DFT results

* ordered GeS0.5Se0.25Te0.25 (Cm, #8): GGA-PBEsol lowest optical-branch frequency at the BZ center (negative for an imaginary mode) 42.18 cm^-1
* CdSnS2 (P4/mmm, #123): vdW-DF-cx lowest optical-branch frequency at the BZ center (negative for an imaginary mode) 52.89 cm^-1
* Hf2PdSi2 (Immm): HSE06 hybrid DFT lowest optical-branch frequency at the BZ center (negative for an imaginary mode) 121.6 cm^-1
* CsIF6 (R-3m): GGA-PBEsol lowest optical-branch frequency at the BZ center (negative for an imaginary mode) -44.69 cm^-1, optical reflectance for 589 nm light 7.975 %, index of refraction n for 589 nm light 1.787, extinction coefficient κ (λ = 589 nm) 0.000